Task: estimate the GFN1-xTB (tight binding) result for In2AlP3 [I-4m2].
Answer: volume of the unit cell 294.7 Å³, number of formula units Z 2 and volume per atom 24.56 Å³

Task: estimate the rev-vdW-DF2 result for Au2Pd2SnSb [R3m].
Answer: volume of the unit cell (hexagonal axes) 379.0 Å³ and number of atoms in the cell 18